Simulation summary

1. SrHfZn3 in R-3m: r2SCAN+rVV10 magnetic moment per formula unit 0.00 μB
2. LaBiRuAlO6 in R3: PBEsol+SOC (remark: another spin order may be lower) total magnetic moment 0.96 μB per formula unit
3. ZnBe2Te3 in Imm2: HSE06 magnetic moment 0.00 μB/formula unit
4. Mn3Fe4Co8Ga in Pm-3m: r2SCAN total magnetic moment per formula unit 32.53 μB
5. CsEuS2 in P6_3/mmc: r2SCAN net moment 6.0 μB/formula unit
6. B2 YIr: rVV10 total magnetic moment 0.00 μB/formula unit
7. YRh2Sn in Fm-3m: r2SCAN total spin moment 0.77 μB per formula unit
8. LaGdO3 (lanthanum gadolinium oxide) in P2/c: HISS (remark: another spin order may be lower) net magnetic moment 7.0 μB/formula unit
9. YAu3Ga2 in Pnma: r2SCAN total magnetic moment 0.00 μB/formula unit
10. AgAsSe2 in R-3m: r2SCAN total magnetic moment per formula unit 0.00 μB
11. Hf4Fe3Ir in P4/mmm: r2SCAN (remark: another spin order may be lower) total spin moment per formula unit 1.21 μB
12. DyHS in P4/nmm: r2SCAN+rVV10 (remark: 4f moments left out) magnetic moment 0.00 μB/formula unit